Calculated properties

At the r²SCAN level, LiKO (space group Cmce) shows a highest vibration at Γ, without the longitudinal shift of 664 cm⁻¹.

At the r²SCAN level, NiRhH2 (space group R-3m) shows a highest vibration at Γ, without the longitudinal shift of 862 cm⁻¹, a lowest optical vibration of 66 cm⁻¹ and a frequency of H in step with its own copies of 500 cm⁻¹.

According to r²SCAN, Bi3RhSr (space group I4mm) has a highest vibration at Γ, without the longitudinal shift of 164 cm⁻¹, a lowest optical vibration of 43 cm⁻¹ and a frequency of Sr in step with its own copies of 63 cm⁻¹.

According to r²SCAN, KSeO2F (space group P21/m) has a highest vibration at Γ, without the longitudinal shift of 908 cm⁻¹, a strongest Raman line between 120 and 400 cm⁻¹ of 385 cm⁻¹, a scattering efficiency of the strongest Raman line between 120 and 400 cm⁻¹ of 327.8 10⁻⁹ per cm and steradian, a scattering efficiency of all the Raman lines between 120 and 400 cm⁻¹, longitudinal ones aside of 426.0 10⁻⁹ per cm and steradian and a share of the strongest Raman line between 120 and 400 cm⁻¹ in the spectrum's area of 47 %.